Simulation summary

film of TiW (100) (Fd3̄m) [bcc (100)] on Ag₂BaSnS₄ (001) (I222) by r2SCAN+rVV10 (remark: this method failed a lab check: work of separation) → work of separation 2.96 J/m^2
Cr₂Te₃ (dichromium tritelluride) (space group #163), (0001)-oriented surface, top layer half a plane of Cr, then 3 Te by r2SCAN → work function Φ 4.68 eV
Pt₃Ni₄ (space group #12) by PET-OMat-S (machine-learned potential) → bulk modulus K 210 GPa
Hf6AuAs2 (space group P-62m), (10-10) surface, 19.3 Å film by MACE-MPA-0 (machine-learned potential) → surface formation energy 1.36 J/m^2